Computed values

r2SCAN+SOC gives Sr2LaFeO6 (space group Fm-3m) (remark: not the ground state) a magnetic moment of 3.0 μB/formula unit.
DFT-HSE06 predicts that iron(III) arsenate (space group C2, #5) has a total magnetic moment per formula unit of 0.00 μB.
DFT-r2SCAN gives Na₇NbSiS₈ (space group P4̄, #81) a magnetic moment of 0.00 μB per formula unit.
DFT-PBE gives Nd₃Tl (space group Pm3̄m, #221) (remark: 4f moments left out) a total magnetic moment of 0.00 μB per formula unit.
DFT-r2SCAN gives BaPb₃ (space group R3̄m, #166) a total magnetic moment of 0.00 μB per formula unit.
DFT-r2SCAN predicts that Tc₂Fe₃Si (space group I4₁/amd, #141) (remark: the magnetic order is undecided) has a magnetic moment per formula unit of 0.00 μB.
DFT-r2SCAN gives MoO (space group I4/mmm) a net magnetic moment of 0.00 μB/formula unit.
DFT-r2SCAN predicts that SrMgPF (space group P4/nmm, #129) has a total magnetic moment of 0.00 μB per formula unit.
DFT-r2SCAN predicts that cupric sulfate (space group P4/n, #85) has a net moment per formula unit of 0.00 μB.
DFT-r2SCAN predicts that trisodium orthonitrate (space group Cm, #8) has a magnetic moment of 0.00 μB per formula unit.
PBE+U gives murdochite-type Ni₆MnO₈ (space group Fm3̄m, #225) a net moment m per formula unit of 3.0 Bohr magnetons.
DFT-PBEsol gives plumbous fluoride (space group P6₃mc, #186) a total spin moment of 0.00 μB per formula unit.